[r2SCAN+rVV10] SrTlSbI6 (space group P312, No. 149), 121Sb Mössbauer resonance: Sb Mössbauer isomer shift with respect to InSb = -8.45 mm/s, eQV_zz(Sb) = 0.01 mm/s, Vzz at the Sb nucleus = -0.016 ×10²¹ V/m², electric field gradient asymmetry η at the antimony nucleus = 0.00